When Ca2Y2In3 [R-3m] is calculated with r2SCAN meta-GGA, the energy above hull is 95 meV/atom, the cohesive energy is 3.28 eV/atom, the states at Fermi level is 0.69 per eV per atom, the unenhanced Sommerfeld coefficient is 11.41 mJ/(mol K²) and the density is 4.70 g/cm³.
We ran r2SCAN meta-GGA on BaCu2As2 [I4/mmm] and found that its energy above hull is 8 meV/atom, its cohesive energy is 3.73 eV/atom, its states at Fermi level is 0.48 per eV per atom, its unenhanced Sommerfeld coefficient is 5.65 mJ/(mol K²) and its density is 6.61 g/cm³.
We ran r2SCAN meta-GGA on Y2Co3Ge [R-3m] and found that its energy above hull is 166 meV/atom, its cohesive energy is 4.67 eV/atom, its states at Fermi level is 0.68 per eV per atom, its unenhanced Sommerfeld coefficient is 9.60 mJ/(mol K²) and its density is 7.13 g/cm³.
We ran r2SCAN meta-GGA on Sc6PdGe2 [P-62m] and found that its energy above hull is 62 meV/atom, its cohesive energy is 4.71 eV/atom, its states at Fermi level is 0.54 per eV per atom, its unenhanced Sommerfeld coefficient is 11.52 mJ/(mol K²) and its density is 4.63 g/cm³.